DFT results

With r2SCAN with HSE06 band edges, we obtain for the S vacancy (V_S) in orthorhombic BeCdS2 (space group Pna2_1, no. 33) (site 4a at 0.11 0.15 0.59, in the growth that favours it most) (remark: further charges may be stable) a defect formation energy ΔHD,q (q = +2, EF = EV) of -1.45 eV, a defect formation energy ΔHD,q (q = +1, EF = EV) of 0.28 eV, a defect formation energy ΔHD,q (q = 0, EF = EV) of 1.61 eV, a defect formation energy ΔHD,q (q = -1, EF = EV) of 5.30 eV and a defect formation energy ΔHD,q (q = -2, EF = EV) of 8.80 eV.

With r2SCAN with HSE06 band edges, we obtain for a Cl dopant on an O site (Cl_O) in cubic V2HfO7 (space group Pa-3, no. 205) (site 24d at 0.06 0.7 0.41, in the growth that favours it most) (remark: further charges may be stable) a defect formation energy ΔHD,q (q = +1, EF = EV) of -1.86 eV, a defect formation energy ΔHD,q (q = 0, EF = EV) of 1.33 eV and a defect formation energy ΔHD,q (q = -1, EF = EV) of 6.41 eV.